## MgZnSi₂O₆ (space group C2/c, monoclinic)
r2SCAN meta-GGA results
unit cell volume: 409.2 Å³
number of atoms in the cell: 40

## RuIr2O7 (space group P21212)
r2SCAN+rVV10 results
unit cell volume: 836.0 Å³
number of formula units Z: 8

## K₂PdH₂ (space group I4/mmm, tetragonal)
HSE06 hybrid DFT results
unit cell volume: 212.2 Å³
number of formula units Z: 2

## LiPt2Se3 (space group P-3m1)
vdW-DF-cx results
unit cell volume (12 atoms): 242.2 Å³

## Sr₄Ni₃PdIn₄ (space group Pm, monoclinic)
SevenNet-l3i5 (machine-learned potential) results
unit cell volume (Z = 1): 292.6 Å³

## BaGeN (space group R-3m)
r2SCAN meta-GGA results
unit cell volume (hexagonal axes, 18 atoms): 451.6 Å³
volume per atom: 25.09 Å³

## SrCaSn₂O₆ (space group P4/mmm, tetragonal)
DFT (PBE) results
unit cell volume: 139.4 Å³
number of atoms in the cell: 10
volume per atom: 13.94 Å³

## LaZnGeBr (space group R-3m)
r2SCAN+rVV10 results
unit cell volume (hexagonal axes): 639.4 Å³
number of atoms in the cell: 24

## FeN (space group P4₂/mnm, tetragonal)
r2SCAN meta-GGA results
unit cell volume (Z = 4): 92.56 Å³
volume per atom: 11.57 Å³

## Ca₂AlGa₃B₄O₁₄ (space group R3, rhombohedral)
DFT (PBEsol) results
unit cell volume (hexagonal axes): 976.5 Å³
number of formula units Z: 3

## AlBPSb (space group Pm)
MACE-MPA-0 (machine-learned potential) results
unit cell volume (8 atoms): 156.4 Å³

## InGaN₂ (space group P4̄m2, tetragonal)
DFT (PBEsol) results
unit cell volume: 53.26 Å³
number of formula units Z: 1

## Al₄SnO₈ (space group C2/m, monoclinic)
r2SCAN meta-GGA results
unit cell volume: 544.4 Å³
number of atoms in the cell: 52

## Na₅InO₄ (space group Pmmn, orthorhombic)
r2SCAN meta-GGA results
unit cell volume: 302.6 Å³
number of atoms in the cell: 20

## Pt₅Co₃Al₈ (space group Pmmm, orthorhombic)
DFT (PBEsol) results
unit cell volume: 211.8 Å³
number of formula units Z: 1

## HfWO4 (space group P21/c)
r2SCAN meta-GGA results
unit cell volume (24 atoms): 283.9 Å³

## WMoS₃Se (space group P3m1, trigonal)
PET-OMat-S+D3(BJ) (machine-learned potential) results
unit cell volume (6 atoms): 108.5 Å³

## ScGa₃C₃ (space group P6₃/mmc, hexagonal)
PET-OMat-S (machine-learned potential) results
unit cell volume (14 atoms): 172.2 Å³

## NaAl₂TaO₆ (space group R3̄, rhombohedral)
SevenNet-0 (machine-learned potential) results
unit cell volume (hexagonal axes): 340.3 Å³
number of atoms in the cell: 30
volume per atom: 11.34 Å³

## CsKMgSnS₄ (space group I222, orthorhombic)
r2SCAN+rVV10 results
unit cell volume (Z = 2): 434.6 Å³
volume per atom: 27.16 Å³

## TaNbC₂ (space group P3̄m1, trigonal)
MACE-MPA-0 (machine-learned potential) results
unit cell volume: 105.2 Å³
number of formula units Z: 2

## CaAuOF (space group R3m, rhombohedral)
r2SCAN meta-GGA results
unit cell volume (hexagonal axes): 207.5 Å³
number of atoms in the cell: 12

## rock-salt HfN (space group Fm3̄m, cubic)
r2SCAN+SOC results
unit cell volume (Z = 4): 92.54 Å³

## CsCrF₃ (space group I4/mcm, tetragonal)
r2SCAN+U results
unit cell volume: 337.2 Å³
number of formula units Z: 4
volume per atom: 16.86 Å³

## NaNbS2 (space group P-6m2)
PET-OMat-S (machine-learned potential) results
unit cell volume: 73.20 Å³
number of atoms in the cell: 4
volume per atom: 18.30 Å³

## GeSn₂C₂ (space group R3m, rhombohedral)
rev-vdW-DF2 results
unit cell volume (hexagonal axes, 30 atoms): 546.6 Å³

## MnNi₂Pd (space group P4/mmm, tetragonal)
r2SCAN meta-GGA results
unit cell volume: 49.88 Å³
number of atoms in the cell: 4

## TaFeSb (space group Pnma, orthorhombic)
r2SCAN meta-GGA results
unit cell volume: 204.0 Å³
number of atoms in the cell: 12
volume per atom: 17.00 Å³

## L12 Zr₃Al
EAM (force field) results
unit cell volume: 89.52 Å³
number of formula units Z: 1

## Au₅Ag₂Al (space group Pbam, orthorhombic)
PET-OMAD-S (machine-learned potential) results
unit cell volume: 265.7 Å³
number of formula units Z: 2
volume per atom: 16.61 Å³

## Ba₄H₆O (space group P6₃mc, hexagonal)
r2SCAN meta-GGA results
unit cell volume (Z = 2): 464.2 Å³

## SrWO₄ (space group P2/c, monoclinic)
AM05 results
unit cell volume (Z = 2): 168.2 Å³
volume per atom: 14.02 Å³